According to r2SCAN meta-GGA, Mn2PdAu9 [P4/mmm] has an electric field gradient Vzz at Mn of -0.34 ×10²¹ V/m², an asymmetry parameter η of the Mn EFG tensor of 0.00, an absolute value of eQV_zz/h at the manganese nucleus of 2.68 MHz and a highest Mn NQR frequency of 0.804 MHz.